{"formula": "trigonal CaMn2Sb2", "sg": "P-3m1, trigonal", "case": "+3% (0001) biaxial strain", "xc": "PET-OMat-S (machine-learned potential)", "remark": "not the ground state; doubtful: it relaxed to a cell whose proportions differ from the given one's by over 8%", "strain energy [meV per atom]": 10.04, "mean biaxial stress (tension positive) [GPa]": 1.990}
{"formula": "orthorhombic Ca3Pd", "sg": "Pnma, orthorhombic", "xc": "r2SCAN", "avg. on-site spring constant k of Ca [N/m]": 47, "avg. on-site spring constant k of Pd [N/m]": 39}
{"formula": "monoclinic Ag2Au4Cd3", "sg": "C2/m, monoclinic", "xc": "PBEsol", "mean atomic volume [Å^3/atom]": 18.0}
{"formula": "monoclinic C3H9ISn", "sg": "P2_1/m, monoclinic", "case": "external pressure of 1.5 GPa", "xc": "r²SCAN+D3(BJ)", "remark": "without LO-TO splitting", "highest optical phonon frequency at Γ [1/cm]": 3186}
{"formula": "triclinic CsS3", "sg": "P-1, triclinic", "xc": "r²SCAN+rVV10", "hole mass along an axis tilted 24° from [110] [m_e]": 2.8, "hole mass along an axis tilted 12° from [011] [m_e]": 5.0, "hole mass along an axis tilted 20° from [1−11] [m_e]": 8.7}
{"formula": "Li2Fe2SiO6", "sg": "C222", "xc": "r²SCAN+U", "formation energy [eV per atom]": -2.21}
{"formula": "rhombohedral GeP3S4Y8 (0001) surface", "sg": "R-3m, rhombohedral", "case": "terminated by 4 Y over GeP3", "xc": "r2SCAN", "workfunction [eV]": 3.73}
{"formula": "tetragonal InGaAs2 (112) [zincblende (110)]/tetragonal CdSnP2 (110) stack, fit 2", "xc": "r²SCAN+rVV10 with dielectric-dependent hybrid r²SCAN band edges", "remark": "not checked against measurements", "VBO (InGaAs2 relative to CdSnP2) [eV]": 0.42, "CBO (InGaAs2 relative to CdSnP2) [eV]": -0.28}